When FrMgCoF₆ (space group No. 74) is calculated with r²SCAN+U, the mean local plus induced spin moment per Co atom is 4 Bohr magnetons. When a (100) slab of YMn₂GeSi (roughly 8 angstroms thick) is calculated with DFT-HSE06, the N(E) within ~0.2 eV of E_F is 0.375 states/eV per atom, the spin polarization around the Fermi energy is 16.46 % and the largest atomic spin magnetic moment is 3.838 Bohr magnetons. When D022 vanadium trialuminide is calculated with DFT-r2SCAN, the N(E) within ~0.2 eV of E_F is 0.214 states/eV per atom and the mean magnitude of the group velocity on the Fermi surface is 2.033 10⁵ m/s. When Y₁₂Ni₅Ga (space group No. 71) is calculated with DFT-r2SCAN, the worst-axis resistivity scaling figure of merit ρ_0 × λ is 33.8 ×10⁻¹⁶ Ω m². We ran DFT-PBEsol on Nb₂AlN (space group No. 166) and found that its mass density is 6.752 g cm⁻³, its mean nearest-neighbour distance is 2.347 Å, its lattice parameter a is 2.976 Å, its c-axis length is 21.82 Å and its Nb-site bond length averaged over the 3 nearest neighbours is 2.168 Å. We ran DFT-r2SCAN on La2Au4Ga3Sn (space group P-4m2) and found that its density of states at the Fermi level with spin-orbit coupling is 0.43 per eV per atom. When Fr2As2P (space group Fmmm) is calculated with r²SCAN+rVV10, the heat of formation is -0.53 eV atom⁻¹. We ran HSE06 with spin–orbit coupling on hole carriers in pyrite-type zinc diselenide and found that its absolute Seebeck coefficient S(T = 600 K) at doping level N = 1e+18 cm⁻³ is 630 uV/K, its absolute Seebeck coefficient S(T = 600 K) at doping level N = 1e+19 cm⁻³ is 432 uV/K, its absolute Seebeck coefficient S(T = 600 K) at doping level N = 1e+20 cm⁻³ is 238 uV/K and its absolute Seebeck coefficient S(T = 600 K) at doping level N = 1e+21 cm⁻³ is 78 uV/K. When a Sn antisite on the Tb site in terbium copper tin sulfide Tb3CuSnS7 (space group P63, no. 173) (in the growth that favours it most) is calculated with r²SCAN with HSE06 band edges, the defect formation energy ΔH_D,q (q = +1, E_F = E_V) is 0.35 eV, the defect formation energy ΔH_D,q (q = 0, E_F = E_V) is 1.07 eV and the defect formation energy ΔH_D,q (q = -1, E_F = E_V) is 1.85 eV. We ran DFT-PBEsol on beta-uranium disilicide(11-20) surface (space group No. 191) (8.0 Å slab) and found that its calculated band gap E_g is 0.00 eV. When Tl₂Ca₃O₆ (space group No. 55) is calculated with DFT-HSE06, the calculated band gap E_g is 1.80 eV. When Bi₂MgTiO₆ (bismuth magnesium titanate) (space group No. 146) is calculated with DFT-r2SCAN, the shear modulus is 44 GPa and the modulus of elasticity is 115 GPa.